Formula	Space group	Case	Method	Remark	Result
orthorhombic dicobalt nitride	Pnnm	-	HSE06	-	largest principal hole effective mass 1.0 m_e; effective hole mass for density of states calculations 2.4 m_e; VB effective density of states at 300 K 9.2e+19 cm⁻³
wurtzite AlN	P63mc	Mg on Al's site next to a vacancy of N	HSE06	shallow levels aren't counted	highest charge state in which the defect is stable 2 e; lowest stable charge state -2 e
tetragonal Rb₂NaVOF₅	I4mm	-	r²SCAN+U	-	root-mean-square displacement of Rb along one axis at 0 K 0.049 Å; root-mean-square displacement of Na along one axis at 0 K 0.062 Å; root-mean-square displacement of V along one axis at 0 K 0.040 Å; root-mean-square displacement of O along one axis at 0 K 0.065 Å; root-mean-square displacement of F along one axis at 0 K 0.067 Å
bcc Nb (110) on top of cubic MgAl₂O₄ (110)	-	-	r²SCAN+rVV10	-	shortest distance across the interface 2.20 Å; interface dipole 1.52 eV
triclinic YSc₅WO₁₂	P1	-2% (001) biaxial strain	r²SCAN	-	a-axis length 5.938 Å; b 6.031 Å; length of lattice vector c 6.325 Å; density 5.261 g/cm3; nearest-neighbor distance averaged over all atoms 1.993 Å; shortest O–X distance (X in the first shell) 1.892 Å
LaFeCN	P4/nmm	at 10 GPa	r²SCAN	-	near-Fermi-level density of states (DOS, window half-width ≈ 0.2 eV) 0.366 states/eV per atom
MnN	P63/mmc	-	r²SCAN	-	unscreened plasma frequency 3.33 eV; √⟨v_F²⟩ 3.21 ×10⁵ m/s; product of electrical resistivity ρ and carrier mean free path λ 15.0 ×10⁻¹⁶ Ω m²; lowest Drude plasma frequency 2.69 eV; maximum Drude plasma frequency 4.33 eV; ρ_0λ along the best axis 8.92 ×10⁻¹⁶ Ω m²
KLa3Hf4Sb2Te2O24	P-3	-	HSE06	-	theoretical min. direct gap 5.15 eV
triclinic Y₂Co(SO₄)₂(TeO₃)₂	P-1	T = 300 K	r²SCAN+U	-	third-order anharmonic force in classically sampled thermal configurations as a percent of the harmonic force 14
tetragonal RbAs₄F₁₃	I-4	-	r²SCAN	-	rubidium 4p occupation number per atom 6.0; Rb 4p-band center vs. VBM (occupied states) -7.52 eV; arsenic 4s occupation number per atom 1.6; As 4s-band center vs. VBM (occupied states) -5.96 eV; arsenic 4p occupation number per atom 1.3; As 4p-band center vs. VBM (occupied states) -3.73 eV
Co2PtAl3	P4/mmm	-	PBEsol	-	θ_D from elastic constants 491.2 K
orthorhombic MgBeS₂	Pna2₁	-	r²SCAN+rVV10	-	V/N 18.1 Å³/atom
B27 titanium monosilicide	-	neutral Si monovacancy, Si-rich chemical potentials	r²SCAN	-	formation energy of the unrelaxed defect 3.00 eV
rhombohedral KIBr₂	R-3m	-	AFQMC	-	cohesive energy (E_coh) 2.232 eV per atom
orthorhombic RbPrHgSe₃	Cmcm	-	r²SCAN+rVV10	-	V/N 30.8 Å³/atom
monoclinic HgCd₂Se₃	Cc	Li-for-Hg substitution	HSE06	-	E(0/−1) - E_VBM 0.04 eV; E_CBM - E(0/−1) 0.90 eV
orthorhombic TlBaAg₂Cu₂Se₄	Cmm2	-	r²SCAN	the magnetic order is undecided	maximum local moment m_max 0.10 Bohr magnetons; μ_0M_s 0.03 T; magnitude of the spin polarisation P at the Fermi energy 9 %; energy by which FM order is favored over the best competing order 2 meV per magnetic atom
orthorhombic BaSrPdAu	Amm2	-	r²SCAN	metallic, and in good metals electrons carry most of the heat	bulk modulus divided by modulus of rigidity 2.12; longitudinal sound velocity v_L 2.92 km s⁻¹; speed of sound (transverse waves) 1.57 km s⁻¹; v_m 1.76 km s⁻¹; T_Debye 168 K; κ_ph,min 0.35 W m-1 K-1
tetragonal Hf₃Pd₄Bi₄	I-42m	-	r²SCAN	-	in-plane (ab) hole effective mass 0.43 m_e; hole effective mass along the c axis 1.3 m_e
(101)-oriented layered perovskite Li₂La₂Ti₃O₁₀ surface	-	half a layer of O termination above La, from the bulk band edges	r²SCAN	-	surface ionization potential (IP) 5.67 eV
orthorhombic Hf₂ZrSnN	Cmcm	-	r²SCAN	-	Bader volume averaged over Hf sites 16.1 Å^3; Bader volume averaged over Zr sites 16.0 Å^3; Bader volume averaged over Sn sites 28.4 Å^3; Bader volume averaged over N sites 12.3 Å^3
double perovskite barium yttrium tantalate	Fm-3m	Zr-for-Y substitution	HSE06	The perfect crystal gains by a distortion that a defect or a carrier set off in another calculation, so it is probably unstable at 0 K, and these numbers are for the undistorted form	E(+1/0) - E_VBM 4.96 eV; E_CBM - E(+1/0) 0.00 eV
rhombohedral CsCmPo₂	R-3m	-	r²SCAN+rVV10	-	zz component of the Cs electric-field-gradient tensor in its principal axis system -8.33 ×10²¹ V/m²; electric field gradient asymmetry η at the cesium nucleus 0.00; absolute value of the nuclear quadrupole coupling constant of cesium 0.690 MHz; highest NQR transition frequency for Cs 0.148 MHz; zz component of the Po electric-field-gradient tensor in its principal axis system -1.15 ×10²¹ V/m²; electric field gradient asymmetry η at the polonium nucleus 0.12
monoclinic barium thiocyanate	C2/c	conduction-band electrons	HSE06 + SOC	-	maximum PF/τ at 300 K 20 ×10¹⁰ W/(m K² s); maximum PF/τ at 600 K 30 ×10¹⁰ W/(m K² s); maximum PF/τ at 900 K 36 ×10¹⁰ W/(m K² s)
LiNiFeF6	P42nm	-	HSE06	-	theoretical min. direct gap 4.74 eV
magnesia	-	migration of the S interstitial, q=0	HSE06	In earlier runs, with structures that HSE06 relaxed itself, its barrier was 1.36 eV, so r2SCAN's may not suit this or the later methods; this method missed its lab check	migration barrier in all three dimensions 1.10 eV
3R-molybdenum diselenide	R3m	H in an interstitial position, optimal growth conditions for forming the defect	r²SCAN+rVV10 with HSE06 band edges	-	midgap formation energy 1.62 eV
monoclinic Cs₂CuPuBr₆	C2/m	-	r²SCAN+U	-	minimum copper–bromine bond distance d_min 2.33 Å; minimum plutonium–bromine bond distance d_min 2.86 Å; minimum cesium–bromine bond distance d_min 3.77 Å
tetragonal MgAl₂GeN₄	I-42m	-	r²SCAN	signs depend on the cell's orientation	second-order NLO tensor element d14 -1.68 pm/V
RbLi2CuSe2	I4mm	-	r²SCAN	-	formation energy -1.09 eV per atom
tetragonal KNa₂Mg₂H₇	I4/mmm	-	r²SCAN+rVV10	-	energy above the ground-state hull 14 meV per atom; cohesive energy (E_coh) 2.26 eV per atom; density 1.57 g/cm3
ZnInGaO4	R3m	interstitial F	r²SCAN with HSE06 band edges	further charges may be stable	ZPL energy for electron capture by the 0 charge state 1.97 eV; lattice reorganization energy λ (e⁻ capture, initial q = 0) 0.94 eV; average vibrational quantum for electron capture by a centre of charge 0 53 meV; lower-bound estimate of the Huang–Rhys parameter S for electron trapping in charge state 0 17.7; classical barrier for nonradiative electron capture in the 0 charge state 0.28 eV; peak emission energy E_em for electron capture at charge 0 (if radiative) 1.03 eV